Crystal, Symmetry, Method, Result
Hg₅Te₈Tl₂, "I4̄m2, tetragonal", r²SCAN+rVV10, unit cell volume (30 atoms) 1058 Å³; volume per atom 35.25 Å³
Cd₄S₇SeZn₄, "P3m1, trigonal", PET-OMat-S+D3(BJ) (machine-learned potential), cell volume V 361.6 Å³; number of atoms in the cell 16; volume per atom 22.60 Å³
GaGe₂InTe₅, "P3m1, trigonal", rev-vdW-DF2, unit cell volume 254.7 Å³; number of atoms in the cell 9; volume per atom 28.30 Å³
Ga₂HfZn, "P4/mmm, tetragonal", PBEsol, unit cell volume 63.68 Å³; number of atoms in the cell 4
LaOs₄Sb₁₂, "Im3̄, cubic", PBEsol, conventional cell volume 806.1 Å³; number of atoms in the cell 34
Li2KAsI6, R-3, PBE0, "cell volume (hexagonal axes, Z = 3) 1167 Å³"
As₄BrNaO₆, "R3m, rhombohedral", vdW-DF3-opt2, "unit cell volume (hexagonal axes, 36 atoms) 637.2 Å³; volume per atom 17.70 Å³"
cubic antiperovskite Mg₃NSb, -, PBEsol, unit-cell volume 81.86 Å³; number of atoms in the cell 5; volume per atom 16.37 Å³
Nb10AgAu, C2/m, r²SCAN, conventional cell volume (24 atoms) 428.7 Å³
MnO₁₆Zr₇, "P1, triclinic", r²SCAN, unit cell volume 277.2 Å³; number of formula units Z 1; volume per atom 11.55 Å³
CdEr₂S₄, "Fd3̄m, cubic", PBE+D3, conventional cell volume (56 atoms) 1365 Å³; volume per atom 24.38 Å³
MgPd₂Pt₅, "I4/mmm, tetragonal", r²SCAN+rVV10, unit-cell volume (Z = 2) 238.7 Å³; volume per atom 14.92 Å³
MoN₂Zr, "P6̄m2, hexagonal", PBE, volume of the conventional unit cell 44.88 Å³; number of formula units Z 1; volume per atom 11.22 Å³
La₂MgO₆Ti, "R3̄, rhombohedral", HSE06, "volume of the unit cell (hexagonal axes, 30 atoms) 361.6 Å³"
Ir₉NbTaTi, "P4mm, tetragonal", PBE, unit cell volume (Z = 1) 179.0 Å³
TeTl₂, "P3̄m1, trigonal", HSE06, conventional cell volume 113.0 Å³; number of formula units Z 1
Al₄NP₃, "Amm2, orthorhombic", WC, volume of the conventional unit cell (Z = 2) 280.6 Å³
NpO₅Se, "P2₁/m, monoclinic", r²SCAN+D3(BJ), cell volume V (Z = 2) 207.2 Å³; volume per atom 14.80 Å³
C₁₀H₈I₂N₂Pt, "C2/c, monoclinic", rVV10, cell volume V (92 atoms) 1180 Å³; volume per atom 12.82 Å³
AsAu₂Ca₂P, "P3m1, trigonal", optB88-vdW, conventional cell volume (6 atoms) 132.0 Å³
CdSeTe, "P2₁3, cubic", r²SCAN, cell volume (Z = 4) 335.9 Å³; volume per atom 27.99 Å³
Sc6ZnTe2, P-62m, r²SCAN, unit-cell volume 200.9 Å³; number of formula units Z 1; volume per atom 22.32 Å³
Cu₂GeSSeTe₂Zn, "Cm, monoclinic", HISS, unit cell volume 376.2 Å³; number of formula units Z 2; volume per atom 23.51 Å³
Co2Sn3, C2/m, r²SCAN, volume of the conventional unit cell 565.3 Å³; number of formula units Z 6; volume per atom 18.84 Å³